According to PBE+D3(BJ), selenium (Se) in P3_121 has a unit cell volume of 73.35 Å³ and a number of atoms in the cell of 3.

According to r2SCAN+D3, α-tantalum hemicarbide in P-3m1 has a conventional cell volume (3 atoms) of 40.98 Å³.

At the r2SCAN level, Zr9O2N4 in P-3c1 shows a volume of the conventional unit cell of 433.2 Å³ and a number of formula units Z of 2.

According to EAM (force field), Au4Al3 in I4/mmm (remark: doubtful: it relaxed to a cell whose proportions differ from the given one's by over 8%) has a unit cell volume (14 atoms) of 244.6 Å³ and a volume per atom of 17.47 Å³.